Task: estimate the GFN1-xTB (tight binding) result for 2H-SiGe.
Answer: unit cell volume 92.64 Å³, number of formula units Z 2 and volume per atom 23.16 Å³

Q: What does r²SCAN give for SnNi$_2$Zr$_6$ in Immm?
A: The unit cell volume (36 atoms) is 731.2 Å³ and the volume per atom is 20.31 Å³.

Task: estimate the r²SCAN+rVV10 result for AlPdTe$_4$ in C2/m.
Answer: unit cell volume 309.7 Å³ and number of atoms in the cell 12

Task: estimate the MACE-MPA-0 (machine-learned potential) result for Nb$_{16}$VTi in C2/m.
Answer: unit cell volume (Z = 2) 645.9 Å³